formula, symmetry, theory, remark, result
CuRhO2, C2/m, PBEsol, -, elastic stiffness coefficient c11 235.3 GPa; elastic stiffness coefficient c12 114.6 GPa; elastic stiffness coefficient c13 172.0 GPa; elastic stiffness coefficient c33 424.1 GPa; elastic stiffness coefficient c44 27.14 GPa
GaAl2PN4, I-42m, PET-MAD-S 1.6 (machine-learned potential), doubtful: it relaxed to a cell whose proportions differ from the given one's by over 8%, elastic stiffness coefficient c11 259.5 GPa; elastic stiffness coefficient c12 129.6 GPa; elastic stiffness coefficient c13 173.7 GPa; elastic stiffness coefficient c33 261.4 GPa; elastic stiffness coefficient c44 -252.8 GPa
ZrWGe2, P-6m2, PBEsol, doubtful: the cell is unstable against strain in DFT, elastic stiffness coefficient c11 154.3 GPa; elastic stiffness coefficient c12 185.9 GPa; elastic stiffness coefficient c13 120.9 GPa; elastic stiffness coefficient c33 182.6 GPa; elastic stiffness coefficient c44 95.16 GPa
W3Nb, Pm-3m, PET-OMat-S (machine-learned potential), doubtful: the cell is unstable against strain in DFT, elastic stiffness coefficient c11 34.43 GPa; elastic stiffness coefficient c12 349.9 GPa; elastic stiffness coefficient c44 -78.75 GPa
YSi2, I4/mmm, PBEsol, doubtful: the cell is unstable against strain in DFT, elastic stiffness coefficient c11 106.2 GPa; elastic stiffness coefficient c12 48.55 GPa; elastic stiffness coefficient c13 14.61 GPa; elastic stiffness coefficient c33 270.4 GPa; elastic stiffness coefficient c44 -50.41 GPa
HfPt2Sn, Fm-3m, MACE-MPA-0 (machine-learned potential), -, elastic stiffness coefficient c11 169.5 GPa; elastic stiffness coefficient c12 160.6 GPa; elastic stiffness coefficient c44 -4.68 GPa
NiAg2Al, F-43m, EAM (force field), -, elastic stiffness coefficient c11 62.51 GPa; elastic stiffness coefficient c12 96.02 GPa; elastic stiffness coefficient c44 36.92 GPa
Li2CaPbO4, I-42m, PET-OMAD-S (machine-learned potential), -, elastic stiffness coefficient c11 193.6 GPa; elastic stiffness coefficient c12 49.69 GPa; elastic stiffness coefficient c13 40.79 GPa; elastic stiffness coefficient c33 75.89 GPa; elastic stiffness coefficient c44 27.37 GPa
TaInN2, P3m1, PBEsol, doubtful: the cell is unstable against strain in DFT, elastic stiffness coefficient c11 174.9 GPa; elastic stiffness coefficient c12 68.38 GPa; elastic stiffness coefficient c13 6.06 GPa; elastic stiffness coefficient c33 21.68 GPa; elastic stiffness coefficient c44 -6.04 GPa
Al2Sn, Fm-3m, PBE, doubtful: the cell is unstable against strain in DFT, elastic stiffness coefficient c11 31.09 GPa; elastic stiffness coefficient c12 50.10 GPa; elastic stiffness coefficient c44 -8.29 GPa
MoWAl6, P4/mmm, r2SCAN, doubtful: the cell is unstable against strain in DFT, elastic stiffness coefficient c11 169.4 GPa; elastic stiffness coefficient c12 189.2 GPa; elastic stiffness coefficient c13 95.57 GPa; elastic stiffness coefficient c33 277.8 GPa; elastic stiffness coefficient c44 98.89 GPa
purple plague (AuAl2), -, EAM (force field), -, elastic stiffness coefficient c11 48.80 GPa; elastic stiffness coefficient c12 72.59 GPa; elastic stiffness coefficient c44 -35.83 GPa